| compound | space group | theory | result |
|---|---|---|---|
| CsAsOF4 | P21/c, #14 | r2SCAN | As quadrupolar coupling constant CQ (absolute value) 44.5 MHz; highest pure quadrupole resonance frequency of arsenic 22.8 MHz; main component Vzz of the EFG tensor at O -13.2 ×10²¹ V/m²; asymmetry parameter η of the O EFG tensor 0.92; O quadrupolar coupling constant CQ (absolute value) 8.15 MHz; highest pure quadrupole resonance frequency of oxygen 2.18 MHz |
| BiMn2PtO8 | Cmmm, #65 | r2SCAN+U | Mn quadrupolar coupling constant CQ (absolute value) 14.5 MHz; highest pure quadrupole resonance frequency of manganese 4.33 MHz |
| C9H9BN6O3 | P63/m, #176 | r2SCAN+rVV10 | O quadrupolar coupling constant CQ (absolute value) 6.13 MHz; highest pure quadrupole resonance frequency of oxygen 1.81 MHz |
| MnNiIrGa | I-4m2, #119 | r2SCAN | Ni quadrupolar coupling constant CQ (absolute value) 4.18 MHz; highest pure quadrupole resonance frequency of nickel 2.09 MHz; main component Vzz of the EFG tensor at Ga -0.09 ×10²¹ V/m²; asymmetry parameter η of the Ga EFG tensor 0.00 |
| Gd(OH)S | P21/m, #11 | r2SCAN | O quadrupolar coupling constant CQ (absolute value) 6.92 MHz; highest pure quadrupole resonance frequency of oxygen 2.08 MHz; main component Vzz of the EFG tensor at H 4.15 ×10²¹ V/m²; asymmetry parameter η of the H EFG tensor 0.01; H quadrupolar coupling constant CQ (absolute value) 0.287 MHz; highest pure quadrupole resonance frequency of hydrogen 0.216 MHz |
| SrNiRhCu | R3m | r2SCAN | Ni quadrupolar coupling constant CQ (absolute value) 26.5 MHz; highest pure quadrupole resonance frequency of nickel 13.2 MHz; main component Vzz of the EFG tensor at Rh -1.80 ×10²¹ V/m²; asymmetry parameter η of the Rh EFG tensor 0.00; main component Vzz of the EFG tensor at Cu 5.58 ×10²¹ V/m²; asymmetry parameter η of the Cu EFG tensor 0.00 |
| KLiCN2 | P2/c, #13 | r2SCAN | N quadrupolar coupling constant CQ (absolute value) 0.835 MHz; highest pure quadrupole resonance frequency of nitrogen 0.654 MHz |
| Ba2Pd5Sb4 | Fmmm, #69 | r2SCAN+rVV10 | Sb quadrupolar coupling constant CQ (absolute value) 131 MHz; highest pure quadrupole resonance frequency of antimony 35.3 MHz |
| Pd4ZnAl | Pnma, #62 | r2SCAN | Al quadrupolar coupling constant CQ (absolute value) 4.48 MHz; highest pure quadrupole resonance frequency of aluminum 1.28 MHz |
| SrMgAu | Pnma, #62 | r2SCAN | Mg quadrupolar coupling constant CQ (absolute value) 1.78 MHz; highest pure quadrupole resonance frequency of magnesium 0.527 MHz |
| Ba2Au6Ge | P-3m1, #164 | r2SCAN | Ge quadrupolar coupling constant CQ (absolute value) 15.9 MHz; highest pure quadrupole resonance frequency of germanium 2.65 MHz |
| MgAuZn | P63/mmc, #194 | r2SCAN | Zn quadrupolar coupling constant CQ (absolute value) 18.5 MHz; highest pure quadrupole resonance frequency of zinc 5.55 MHz |
| La2Pd4In5 | Fmmm, #69 | r2SCAN | Pd quadrupolar coupling constant CQ (absolute value) 57.4 MHz; highest pure quadrupole resonance frequency of palladium 16.7 MHz |
| SrZnFe(PO4)2 | P-1 | r2SCAN+U | Zn quadrupolar coupling constant CQ (absolute value) 16.6 MHz; highest pure quadrupole resonance frequency of zinc 4.87 MHz; main component Vzz of the EFG tensor at Fe 16.9 ×10²¹ V/m²; asymmetry parameter η of the Fe EFG tensor 0.28 |
| Ba2InSbSe5 | Cmc21, #36 | r2SCAN+rVV10 | Sb quadrupolar coupling constant CQ (absolute value) 178 MHz; highest pure quadrupole resonance frequency of antimony 53.2 MHz |
| KSrCuI4 | P21/m, #11 | r2SCAN+rVV10 | Sr quadrupolar coupling constant CQ (absolute value) 30.1 MHz; highest pure quadrupole resonance frequency of strontium 4.85 MHz; main component Vzz of the EFG tensor at Cu -0.23 ×10²¹ V/m²; asymmetry parameter η of the Cu EFG tensor 0.98; Cu quadrupolar coupling constant CQ (absolute value) 1.20 MHz; highest pure quadrupole resonance frequency of copper 0.692 MHz |